Simulation summary

DFT-r2SCAN gives BaAgAlSn2 [I-4m2] a mean interband ε2 from 800 to 2500 nm of 26.

DFT-r2SCAN gives La3In3AlGe2 [No. 189] an absorption of a small sphere in water (400 to 700 nm) of 12 μm²/μm³ and an absorption of a small sphere in water (700 to 1350 nm) of 4.2 μm²/μm³.